Ba2AuIn3 [Cm, #8]
functional: DFT (LDA)
unit cell volume (12 atoms): 342.4 Å³
volume per atom: 28.54 Å³

C4H10S [P1, #1]
functional: r²SCAN+D3(BJ)
unit cell volume (30 atoms): 265.3 Å³
volume per atom: 8.844 Å³